First-principles data

[optB86b-vdW] CdSiSr in P6₃/mmc: heat of formation = -0.40 eV/atom
[HSE06] holmium pentaphosphide (HoP₅) in P2₁/m: Seebeck coefficient α without doping (third most conductive axis, T = 300 K) = 356 uV/K, Seebeck coefficient α without doping (third most conductive axis, T = 600 K) = 104 uV/K, Seebeck coefficient α without doping (third most conductive axis, T = 900 K) = 9 uV/K
[r²SCAN] Au₃CuIn₂Ir₂Sc₈ in Pm: calculated density = 8.843 g/cc, average nearest-neighbor distance ⟨dNN⟩ = 2.778 Å, unit cell dimension a = 8.244 Å, lattice parameter b = 4.763 Å, unit cell dimension c = 8.254 Å, conventional-cell β = 109.4 °
[HSE06] RbKLiP in P63mc: computed minimum direct energy gap = 0.770 eV
[r2SCAN + SOC] H-type La2Si2O7 in P-1, holes (remark: The holes are so heavy that they may hop rather than move in bands, which the calculation assumes): maximum S²σ/τ at 300 K = 2.9 ×10¹⁰ W/(m K² s), maximum S²σ/τ at 600 K = 2.8 ×10¹⁰ W/(m K² s)
[r²SCAN] CLaN₂O₂Y in P3m1: rigidity modulus = 22.1 GPa, elastic modulus (E) = 62.4 GPa, Poisson's ratio ν = 0.41, calculated density = 4.65 g/cc, bulk modulus = 115 GPa, universal elastic anisotropy index = 5.4
[r²SCAN] AuOP₂Y₂ in C2/m (remark: elastically unstable): elastic constant C46 = -31.8 GPa
[r2SCAN+rVV10] Pnma SrRuO3(101) on Fm-3m TbN(100) (remark: this method failed a lab check: work of separation): work of separation (WoS) = 2.44 J/m^2